First-principles data

AlCuTeSe (space group Cc, monoclinic), aluminum on the copper site, in the growth limit that most favours this defect by r2SCAN with HSE06 band edges (remark: further charges may be stable) → E_form (EF at midgap) 2.12 eV
NpRb3Cl7 (space group Cm, monoclinic) by r2SCAN+rVV10 → energy above hull (E_hull) 61 meV atom⁻¹, cohesive energy (E_coh) 3.77 eV/atom, ρ_calc 3.39 g/cm^3, DFT+SOC formation energy -2.263 eV/atom